Simulation summary

Fe3O3Se2Sr2 in Pbam, no. 55
functional: r²SCAN
rms atomic displacement of strontium per Cartesian direction at 0 K: 0.042 Å
rms atomic displacement of iron per Cartesian direction at 0 K: 0.047 Å
rms atomic displacement of oxygen per Cartesian direction at 0 K: 0.061 Å
rms atomic displacement of selenium per Cartesian direction at 0 K: 0.041 Å

Fe2SnV in Fm-3m, no. 225
functional: r²SCAN
rms atomic displacement of iron per Cartesian direction at 0 K: 0.041 Å
rms atomic displacement of vanadium per Cartesian direction at 0 K: 0.042 Å
rms atomic displacement of tin per Cartesian direction at 0 K: 0.033 Å

Cs2PdSb2 in Cmcm, no. 63
functional: r2SCAN+rVV10
rms atomic displacement of cesium per Cartesian direction at 0 K: 0.053 Å
rms atomic displacement of palladium per Cartesian direction at 0 K: 0.050 Å
rms atomic displacement of antimony per Cartesian direction at 0 K: 0.047 Å

CCo2Nb4 in Fd-3m, no. 227
functional: r²SCAN
rms atomic displacement of niobium per Cartesian direction at 0 K: 0.033 Å
rms atomic displacement of cobalt per Cartesian direction at 0 K: 0.042 Å
rms atomic displacement of carbon per Cartesian direction at 0 K: 0.051 Å

SbSiTe3 in R-3, no. 148
functional: r2SCAN+rVV10
rms atomic displacement of antimony per Cartesian direction at 0 K: 0.045 Å
rms atomic displacement of silicon per Cartesian direction at 0 K: 0.052 Å
rms atomic displacement of tellurium per Cartesian direction at 0 K: 0.043 Å

AlInMnS4 in I-4, no. 82
functional: r²SCAN
rms atomic displacement of manganese per Cartesian direction at 0 K: 0.051 Å
rms atomic displacement of indium per Cartesian direction at 0 K: 0.042 Å
rms atomic displacement of aluminum per Cartesian direction at 0 K: 0.053 Å
rms atomic displacement of sulfur per Cartesian direction at 0 K: 0.054 Å

β-SrCN2 in R-3m
functional: r²SCAN
rms atomic displacement of strontium per Cartesian direction at 0 K: 0.044 Å
rms atomic displacement of carbon per Cartesian direction at 0 K: 0.060 Å
rms atomic displacement of nitrogen per Cartesian direction at 0 K: 0.068 Å

Ba2ZrTiN4 in P4mm
functional: r²SCAN
rms atomic displacement of barium per Cartesian direction at 0 K: 0.038 Å
rms atomic displacement of zirconium per Cartesian direction at 0 K: 0.032 Å
rms atomic displacement of titanium per Cartesian direction at 0 K: 0.038 Å
rms atomic displacement of nitrogen per Cartesian direction at 0 K: 0.060 Å